Calculated properties

Task: estimate the DFT (r2SCAN) result for triclinic TaPd<sub>4</sub>Cu<sub>5</sub> (P-1, triclinic).
Answer: nearest neighbours (Cu–Cu) 2.59 Å, nearest neighbours (Ta–Pd) 2.59 Å and nearest neighbours (Pd–Cu) 2.62 Å

Task: estimate the DFT (r2SCAN) result for cubic TiRhIrAl (F-43m, cubic).
Answer: nearest neighbours (Ir–Al) 2.64 Å, nearest neighbours (Rh–Al) 2.64 Å and nearest neighbours (Ti–Rh) 2.64 Å

Task: estimate the r2SCAN+rVV10 result for N₂H₈RuCl₆ (Fm-3m, no. 225).
Answer: nearest neighbours (N–H) 1.02 Å and nearest neighbours (Ru–Cl) 2.34 Å

Task: estimate the DFT (r2SCAN) result for Ac(HSO4)3 (P63).
Answer: nearest neighbours (H–O) 0.98 Å, nearest neighbours (S–O) 1.45 Å and nearest neighbours (Ac–O) 2.57 Å

Q: What does DFT (r2SCAN) give for orthorhombic GaIrSe<sub>3</sub> (Pnma, orthorhombic)?
A: The nearest neighbours (Ga–Se) is 2.41 Å and the nearest neighbours (Ir–Se) is 2.50 Å.

Q: What does r2SCAN+rVV10 give for HfCl2F2 (P2/c)?
A: The nearest neighbours (Hf–F) is 2.03 Å and the nearest neighbours (Hf–Cl) is 2.31 Å.

Q: What does r2SCAN+rVV10 give for monoclinic CoMnSe<sub>4</sub> (P2/m, monoclinic)?
A: The nearest neighbours (Co–Se) is 2.37 Å and the nearest neighbours (Mn–Se) is 2.46 Å.

Q: What does DFT (r2SCAN) give for orthorhombic NaSm<sub>2</sub>CuS<sub>4</sub> (Cmcm, orthorhombic)?
A: The nearest neighbours (Cu–S) is 2.33 Å, the nearest neighbours (Sm–S) is 2.75 Å and the nearest neighbours (Na–S) is 2.99 Å.

Q: What does DFT (r2SCAN) give for monoclinic Ba<sub>3</sub>Fe<sub>2</sub>PtO<sub>9</sub> (C2/m, monoclinic)?
A: The nearest neighbours (Fe–O) is 1.84 Å, the nearest neighbours (Pt–O) is 2.01 Å and the nearest neighbours (Ba–O) is 2.76 Å.

Task: estimate the r2SCAN+rVV10 result for InGe6Se8 (R-3).
Answer: nearest neighbours (Ge–Se) 2.50 Å and nearest neighbours (In–Se) 2.76 Å

Q: What does r2SCAN+U give for rhombohedral Rb<sub>3</sub>Mn<sub>2</sub>O<sub>8</sub> (R-3m, rhombohedral)?
A: The nearest neighbours (Mn–O) is 1.61 Å and the nearest neighbours (Rb–O) is 2.90 Å.

Task: estimate the r2SCAN+rVV10 result for monoclinic C<sub>9</sub>H<sub>6</sub>BrClS (P2<sub>1</sub>/c, monoclinic).
Answer: nearest neighbours (C–H) 1.08 Å, nearest neighbours (C–C) 1.37 Å, nearest neighbours (C–S) 1.72 Å, nearest neighbours (C–Cl) 1.74 Å and nearest neighbours (C–Br) 2.01 Å

Task: estimate the DFT (r2SCAN) result for orthorhombic BaHfCuAs<sub>3</sub> (Cmcm, orthorhombic).
Answer: nearest neighbours (Cu–As) 2.40 Å, nearest neighbours (Hf–As) 2.70 Å and nearest neighbours (Ba–As) 3.19 Å

Task: estimate the DFT (r2SCAN) result for LaHO (P4/nmm).
Answer: nearest neighbours (La–O) 2.41 Å and nearest neighbours (La–H) 2.50 Å

Q: What does DFT (r2SCAN) give for orthorhombic Rh<sub>2</sub>InSi (Pmmn, orthorhombic)?
A: The nearest neighbours (Rh–Si) is 2.33 Å and the nearest neighbours (Rh–In) is 2.79 Å.

Q: What does DFT (r2SCAN) give for rhombohedral Ba<sub>2</sub>CaZn<sub>3</sub>F<sub>12</sub> (R-3m, rhombohedral)?
A: The nearest neighbours (Zn–F) is 1.99 Å, the nearest neighbours (Ca–F) is 2.45 Å and the nearest neighbours (Ba–F) is 2.53 Å.